Computed values

r2SCAN gives melt-quenched amorphous B-Mo-W-Si (31 at.% Mo, 19 at.% W and 10 at.% Si, balance B) (remark: a learned potential made the glass; this method failed its lab check) a total thermal conductivity (100 K) of 1.74 W/(m K), a total thermal conductivity (150 K) of 2.50 W/(m K), a total thermal conductivity (200 K) of 3.21 W/(m K), a total thermal conductivity (250 K) of 3.92 W/(m K), a total thermal conductivity (400 K) of 6.07 W/(m K) and a total thermal conductivity (500 K) of 7.53 W/(m K).

r2SCAN gives a-Zr-W-B-P (19 at.% W, 7 at.% B and 5 at.% P, balance Zr) (remark: a learned potential made the glass; this method failed its lab check) a total thermal conductivity (600 K) of 9.63 W/(m K).

r2SCAN gives amorphous Ta59Nb23Al18 (remark: a learned potential made the glass; some cells are partly ordered; this method failed its lab check) a total thermal conductivity (600 K) of 10.6 W/(m K).

r2SCAN gives a-W-B-Ta (27 at.% B and 15 at.% Ta, balance W) (remark: a learned potential made the glass; this method failed its lab check) a total thermal conductivity (600 K) of 9.33 W/(m K).

r2SCAN predicts that amorphous Ti47Zr27Al26 (remark: a learned potential made the glass; some cells are partly ordered; this method failed its lab check) has a total thermal conductivity (100 K) of 1.76 W/(m K), a total thermal conductivity (150 K) of 2.49 W/(m K), a total thermal conductivity (200 K) of 3.17 W/(m K), a total thermal conductivity (250 K) of 3.83 W/(m K), a total thermal conductivity (400 K) of 5.83 W/(m K) and a total thermal conductivity (500 K) of 7.19 W/(m K).